Within DFT (PBEsol), wurtzite GaP [P63mc] is found to have a cell volume of 80.40 Å³ and a number of formula units Z of 2. Within rev-vdW-DF2, HfZr₂S₂Te₄ [Cm] is found to have a cell volume of 500.8 Å³ and a number of atoms in the cell of 18. ZnCdSi2P3As [P1] was studied in DFT-LDA, where its cell volume V equals 160.4 Å³, its number of atoms in the cell equals 8 and its volume per atom equals 20.05 Å³. Within r2SCAN meta-GGA, Zn₄InGaO₇ [P6₃/mmc] is found to have a conventional cell volume (26 atoms) of 305.8 Å³. FeAuNi₂ [R-3m] was studied in DFT (PBEsol), where its unit-cell volume (hexagonal axes) equals 151.1 Å³ and its number of atoms in the cell equals 12. Within DFT (PBEsol), Sn4GeSi7 [Cm] is found to have a unit cell volume (Z = 2) of 591.5 Å³. Within r2SCAN meta-GGA, Y₁₀CoAl₃ [P6₃/mmc] is found to have a volume of the unit cell of 764.7 Å³ and a number of atoms in the cell of 28. Within mBEEF, In₄NP₂As [Pmm2] is found to have a conventional cell volume (8 atoms) of 188.1 Å³. Within PET-OMat-S (machine-learned potential), MnNiSi [P63/mmc] is found to have a cell volume V (6 atoms) of 68.95 Å³ and a volume per atom of 11.49 Å³. Li₈Nb₂O₉ [P-1] was studied in r2SCAN meta-GGA, where its unit cell volume (76 atoms) equals 719.0 Å³. NaMgSb [P4/nmm] was studied in DFT-LDA, where its cell volume equals 155.8 Å³, its number of formula units Z equals 2 and its volume per atom equals 25.97 Å³. BaIr2As2 [P3221] was studied in r²SCAN+rVV10, where its volume of the conventional unit cell equals 321.8 Å³ and its number of formula units Z equals 3. Zr3Mo2Co2Si2 [P21/m] was studied in r2SCAN meta-GGA, where its conventional cell volume (18 atoms) equals 287.5 Å³ and its volume per atom equals 15.97 Å³. NiRhCo₂ [P3m1] was studied in DFT (PBEsol), where its unit cell volume equals 45.60 Å³ and its number of formula units Z equals 1. Within DFT-LDA, CoNi [R-3m] is found to have a cell volume (hexagonal axes) of 60.11 Å³ and a number of formula units Z of 3. Within r2SCAN meta-GGA, MoGa2B [Cmcm] is found to have a volume of the unit cell of 203.7 Å³ and a number of atoms in the cell of 16. Within r²SCAN+rVV10, Ba₆AsTe₂Br₃ [C2/m] is found to have a unit-cell volume of 924.7 Å³ and a number of formula units Z of 2. GaAlAsSb [P3m1] was studied in PET-OMAD-S (machine-learned potential), where its volume of the unit cell equals 102.4 Å³ and its number of formula units Z equals 1. Within HSE06 hybrid DFT, foordite (tin niobate) is found to have a unit-cell volume (Z = 4) of 467.2 Å³. CrVS4 [C2] was studied in r²SCAN+rVV10, where its cell volume V equals 222.1 Å³, its number of atoms in the cell equals 12 and its volume per atom equals 18.51 Å³. Within PET-OMAD-S (machine-learned potential), Ti₂TaSi₄Ge₂ [C2] is found to have a unit cell volume (Z = 2) of 260.9 Å³. Within r²SCAN+rVV10, RbZnScCl6 [P-31c] is found to have a unit cell volume (Z = 2) of 514.1 Å³ and a volume per atom of 28.56 Å³. Within DFT (PBEsol), TaNb₂Os₃Rh₆ [C2/m] is found to have a unit-cell volume (24 atoms) of 344.9 Å³. Cs₄Na₄Tl₄Bi₃Sb [R3m] was studied in DFT (PBEsol), where its volume of the conventional unit cell (hexagonal axes) equals 1871 Å³, its number of atoms in the cell equals 48 and its volume per atom equals 38.98 Å³.